DFT results

When Nb₅C₆ (space group P6₃/mcm) is calculated with PET-OMat-S (machine-learned potential), the unit cell volume is 268.1 Å³ and the number of atoms in the cell is 22.
We ran PBE on WMo (space group Cmmm) and found that its unit cell volume is 63.76 Å³ and its number of formula units Z is 2.
We ran PBEsol on SnSi₂O₆ (space group C222) and found that its unit cell volume is 292.8 Å³ and its number of formula units Z is 2.
When W₃CrO₁₂ (space group P4/mmm) is calculated with SevenNet-l3i5 (machine-learned potential), the unit cell volume is 225.5 Å³, the number of formula units Z is 1 and the volume per atom is 14.09 Å³.
We ran PET-OMat-S (machine-learned potential) on Li2CuP (space group F-43m) and found that its unit cell volume (Z = 4) is 192.4 Å³.
When Ag₄Sn₂S₂Te₃Se (space group P1) is calculated with PET-OMat-S (machine-learned potential), the unit cell volume is 360.3 Å³ and the number of atoms in the cell is 12.
When NaK₅P₂ (space group P3m1) is calculated with r²SCAN-L, the unit cell volume is 264.8 Å³, the number of formula units Z is 1 and the volume per atom is 33.10 Å³.
When NiAs-type nickel bismuthide is calculated with PBEsol, the unit cell volume (Z = 2) is 75.45 Å³.